Compound	Symmetry	System	Functional	Remark	Result
GeAs4Se7	P-3m1	electrons	r2SCAN+SOC	The undoped crystal's own electrons and holes change the coefficient by 10 μV/K or more up to 10¹⁸ per cm³ at 600 K and up to 10¹⁹ at 900 K, and the second set's often at heavier doping and lower temperature too. Those values hang on the gap, and on giving electrons and holes the same relaxation time. r2SCAN usually makes a gap too narrow. HSE06 gives these bands a gap of 0.66 eV	Seebeck coefficient at 300 K (doping 1e+18 per cm³) -338 μV/K; Seebeck coefficient at 300 K (doping 1e+19 per cm³) -151 μV/K; Seebeck coefficient at 300 K (doping 1e+20 per cm³) -64 μV/K; Seebeck coefficient at 300 K (doping 1e+21 per cm³) -62 μV/K
CuLaBaSeS<sub>2</sub>	Cmcm	negative charge carriers (e⁻)	HSE06+SOC	-	Seebeck coefficient at 300 K (doping 1e+18 per cm³) -434 μV/K; Seebeck coefficient at 300 K (doping 1e+19 per cm³) -242 μV/K; Seebeck coefficient at 300 K (doping 1e+20 per cm³) -85 μV/K
RhMgAgF<sub>6</sub>	P-31c	valence-band holes	r2SCAN+SOC	The holes are so heavy that they may hop rather than move in bands, which the calculation assumes	Seebeck coefficient at 300 K (doping 1e+18 per cm³) 773 μV/K; Seebeck coefficient at 300 K (doping 1e+19 per cm³) 574 μV/K; Seebeck coefficient at 300 K (doping 1e+20 per cm³) 376 μV/K; Seebeck coefficient at 300 K (doping 1e+21 per cm³) 181 μV/K
AlBa<sub>3</sub>Sb<sub>3</sub>	Cmce	negative charge carriers (e⁻)	HSE06+SOC	-	Seebeck coefficient at 300 K (doping 1e+18 per cm³) -416 μV/K; Seebeck coefficient at 300 K (doping 1e+19 per cm³) -225 μV/K; Seebeck coefficient at 300 K (doping 1e+20 per cm³) -81 μV/K
TeSeO	P21/m	electrons	HSE06+SOC	-	Seebeck coefficient at 300 K (doping 1e+18 per cm³) -435 μV/K; Seebeck coefficient at 300 K (doping 1e+19 per cm³) -243 μV/K; Seebeck coefficient at 300 K (doping 1e+20 per cm³) -97 μV/K; Seebeck coefficient at 300 K (doping 1e+21 per cm³) -40 μV/K
Ba<sub>2</sub>Si	Pnma	valence-band holes	HSE06+SOC	-	Seebeck coefficient at 300 K (doping 1e+18 per cm³) 418 μV/K; Seebeck coefficient at 300 K (doping 1e+19 per cm³) 227 μV/K; Seebeck coefficient at 300 K (doping 1e+20 per cm³) 81 μV/K; Seebeck coefficient at 300 K (doping 1e+21 per cm³) 52 μV/K
BiBa<sub>3</sub>NaO<sub>6</sub>	R-3c	negative charge carriers (e⁻)	r2SCAN+SOC	-	Seebeck coefficient at 300 K (doping 1e+18 per cm³) -425 μV/K; Seebeck coefficient at 300 K (doping 1e+19 per cm³) -233 μV/K; Seebeck coefficient at 300 K (doping 1e+20 per cm³) -81 μV/K; Seebeck coefficient at 300 K (doping 1e+21 per cm³) -18 μV/K
KAuO2	Pmmm	electrons	HSE06+SOC	-	Seebeck coefficient at 300 K (doping 1e+18 per cm³) -552 μV/K; Seebeck coefficient at 300 K (doping 1e+19 per cm³) -355 μV/K; Seebeck coefficient at 300 K (doping 1e+20 per cm³) -171 μV/K; Seebeck coefficient at 300 K (doping 1e+21 per cm³) -55 μV/K
LiSr3TaO6	R-3c	electrons	r2SCAN+SOC	-	Seebeck coefficient at 300 K (doping 1e+18 per cm³) -630 μV/K; Seebeck coefficient at 300 K (doping 1e+19 per cm³) -432 μV/K; Seebeck coefficient at 300 K (doping 1e+20 per cm³) -242 μV/K; Seebeck coefficient at 300 K (doping 1e+21 per cm³) -89 μV/K
monoclinic NbTmO<sub>4</sub>	-	negative charge carriers (e⁻)	r2SCAN+SOC	-	Seebeck coefficient at 300 K (doping 1e+18 per cm³) -664 μV/K; Seebeck coefficient at 300 K (doping 1e+19 per cm³) -466 μV/K; Seebeck coefficient at 300 K (doping 1e+20 per cm³) -274 μV/K; Seebeck coefficient at 300 K (doping 1e+21 per cm³) -126 μV/K
AuGe<sub>2</sub>S<sub>2</sub>	C2/m	valence-band holes	HSE06+SOC	-	Seebeck coefficient at 300 K (doping 1e+18 per cm³) 16 μV/K; Seebeck coefficient at 300 K (doping 1e+19 per cm³) 16 μV/K; Seebeck coefficient at 300 K (doping 1e+20 per cm³) 15 μV/K; Seebeck coefficient at 300 K (doping 1e+21 per cm³) 10 μV/K
RhSbS	P213	electrons	HSE06+SOC	-	Seebeck coefficient at 300 K (doping 1e+18 per cm³) -677 μV/K; Seebeck coefficient at 300 K (doping 1e+19 per cm³) -479 μV/K; Seebeck coefficient at 300 K (doping 1e+20 per cm³) -283 μV/K; Seebeck coefficient at 300 K (doping 1e+21 per cm³) -111 μV/K
HfPN3	C2/c	electrons	r2SCAN+SOC	-	Seebeck coefficient at 300 K (doping 1e+18 per cm³) -606 μV/K; Seebeck coefficient at 300 K (doping 1e+19 per cm³) -409 μV/K; Seebeck coefficient at 300 K (doping 1e+20 per cm³) -220 μV/K; Seebeck coefficient at 300 K (doping 1e+21 per cm³) -52 μV/K
PbSe	P6<sub>3</sub>mc	valence-band holes	r2SCAN+SOC	The undoped crystal's own electrons and holes change the coefficient by 10 μV/K or more up to 10¹⁸ per cm³ at 300 K, up to 10¹⁹ at 600 K and up to 10²⁰ at 900 K, and the second set's often at heavier doping and lower temperature too. Those values, of which some even have their sign reversed, hang on the gap, and on giving electrons and holes the same relaxation time. r2SCAN usually makes a gap too narrow. HSE06 gives these bands a gap of 0.11 eV	Seebeck coefficient at 300 K (doping 1e+18 per cm³) 67 μV/K; Seebeck coefficient at 300 K (doping 1e+19 per cm³) 114 μV/K; Seebeck coefficient at 300 K (doping 1e+20 per cm³) 69 μV/K
ZnMg<sub>2</sub>Te<sub>3</sub>	Cc	negative charge carriers (e⁻)	HSE06+SOC	-	Seebeck coefficient at 300 K (doping 1e+18 per cm³) -267 μV/K; Seebeck coefficient at 300 K (doping 1e+19 per cm³) -102 μV/K; Seebeck coefficient at 300 K (doping 1e+20 per cm³) -38 μV/K
ZnSb<sub>2</sub>	P2<sub>1</sub>/c	valence-band holes	HSE06+SOC	-	Seebeck coefficient at 300 K (doping 1e+18 per cm³) 443 μV/K; Seebeck coefficient at 300 K (doping 1e+19 per cm³) 248 μV/K; Seebeck coefficient at 300 K (doping 1e+20 per cm³) 80 μV/K; Seebeck coefficient at 300 K (doping 1e+21 per cm³) 15 μV/K
LaRh3Si2	P6/mmm	holes	r2SCAN+SOC	The undoped crystal's own electrons and holes change the coefficient by 10 μV/K or more up to 10²¹ per cm³ at 300 K, up to 10²¹ at 600 K and up to 10²¹ at 900 K, and the second set's often at heavier doping and lower temperature too. Those values, of which some even have their sign reversed, hang on the overlap, and on giving electrons and holes the same relaxation time	Seebeck coefficient at 300 K (doping 1e+18 per cm³) 1 μV/K; Seebeck coefficient at 300 K (doping 1e+19 per cm³) 1 μV/K; Seebeck coefficient at 300 K (doping 1e+20 per cm³) 2 μV/K; Seebeck coefficient at 300 K (doping 1e+21 per cm³) 3 μV/K
lüneburgite (Mg<sub>3</sub>[BPO<sub>4</sub>(OH)<sub>3</sub>]<sub>2</sub>·6H<sub>2</sub>O)	-	negative charge carriers (e⁻)	r2SCAN+SOC	-	Seebeck coefficient at 300 K (doping 1e+18 per cm³) -409 μV/K; Seebeck coefficient at 300 K (doping 1e+19 per cm³) -218 μV/K; Seebeck coefficient at 300 K (doping 1e+20 per cm³) -72 μV/K
tetragonal NaBH<sub>4</sub>	P4<sub>2</sub>/nmc	negative charge carriers (e⁻)	r2SCAN+SOC	-	Seebeck coefficient at 300 K (doping 1e+18 per cm³) -488 μV/K; Seebeck coefficient at 300 K (doping 1e+19 per cm³) -294 μV/K; Seebeck coefficient at 300 K (doping 1e+20 per cm³) -134 μV/K; Seebeck coefficient at 300 K (doping 1e+21 per cm³) -55 μV/K
Sr4CaO5	I4/m	holes	HSE06+SOC	-	Seebeck coefficient at 300 K (doping 1e+18 per cm³) 668 μV/K; Seebeck coefficient at 300 K (doping 1e+19 per cm³) 471 μV/K; Seebeck coefficient at 300 K (doping 1e+20 per cm³) 285 μV/K; Seebeck coefficient at 300 K (doping 1e+21 per cm³) 150 μV/K
Bi2(CO3)3	I213	holes	r2SCAN+SOC	-	Seebeck coefficient at 300 K (doping 1e+18 per cm³) 633 μV/K; Seebeck coefficient at 300 K (doping 1e+19 per cm³) 437 μV/K; Seebeck coefficient at 300 K (doping 1e+20 per cm³) 254 μV/K; Seebeck coefficient at 300 K (doping 1e+21 per cm³) 106 μV/K
PtRuZr<sub>2</sub>Sb<sub>2</sub>	I-42d	valence-band holes	HSE06+SOC	-	Seebeck coefficient at 300 K (doping 1e+18 per cm³) 508 μV/K; Seebeck coefficient at 300 K (doping 1e+19 per cm³) 313 μV/K; Seebeck coefficient at 300 K (doping 1e+20 per cm³) 147 μV/K; Seebeck coefficient at 300 K (doping 1e+21 per cm³) 87 μV/K
GaScF<sub>6</sub>	Fm-3m	valence-band holes	r2SCAN+SOC	-	Seebeck coefficient at 300 K (doping 1e+18 per cm³) 817 μV/K; Seebeck coefficient at 300 K (doping 1e+19 per cm³) 619 μV/K; Seebeck coefficient at 300 K (doping 1e+20 per cm³) 420 μV/K; Seebeck coefficient at 300 K (doping 1e+21 per cm³) 223 μV/K
TeO<sub>2</sub>	Pmc2<sub>1</sub>	negative charge carriers (e⁻)	HSE06+SOC	-	Seebeck coefficient at 300 K (doping 1e+18 per cm³) -589 μV/K; Seebeck coefficient at 300 K (doping 1e+19 per cm³) -392 μV/K; Seebeck coefficient at 300 K (doping 1e+20 per cm³) -208 μV/K; Seebeck coefficient at 300 K (doping 1e+21 per cm³) -75 μV/K